Computed values

According to MACE-MPA-0 (machine-learned potential), CaCuAs (#189) has a unit cell volume of 173.6 Å³ and a number of atoms in the cell of 9.